First-principles data

VWPd6 (P-6m2) by DFT-r2SCAN → reflectance (450 nm) 65 %, reflectance (550 nm) 63 %, reflectance (633 nm) 62 %, reflectance (650 nm) 63 %
tetragonal Ti2RuPd (P4/mmm) by DFT-r2SCAN → reflectance (450 nm) 50 %, reflectance (550 nm) 44 %, reflectance (633 nm) 47 %, reflectance (650 nm) 47 %
monoclinic Pd2CuAg6 (C2/m) by DFT-r2SCAN → reflectance (450 nm) 56 %, reflectance (550 nm) 62 %, reflectance (633 nm) 67 %, reflectance (650 nm) 68 %
orthorhombic BaNiSn2 (Cmmm) by DFT-r2SCAN → reflectance (450 nm) 38 %, reflectance (550 nm) 44 %, reflectance (633 nm) 47 %, reflectance (650 nm) 48 %
tetragonal Ca2Au4ZnGe3 (P-4m2) by DFT-r2SCAN → reflectance (450 nm) 47 %, reflectance (550 nm) 56 %, reflectance (633 nm) 51 %, reflectance (650 nm) 53 %
monoclinic In2Hf3Se6 (C2/m) by r2SCAN+rVV10 → reflectance (450 nm) 38 %, reflectance (550 nm) 36 %, reflectance (633 nm) 29 %, reflectance (650 nm) 28 %
orthorhombic Sr2CaPd2 (Immm) by DFT-r2SCAN → reflectance (450 nm) 38 %, reflectance (550 nm) 48 %, reflectance (633 nm) 56 %, reflectance (650 nm) 58 %
BaCu3Si2 (C2/m) by DFT-r2SCAN → reflectance (450 nm) 42 %, reflectance (550 nm) 45 %, reflectance (633 nm) 49 %, reflectance (650 nm) 50 %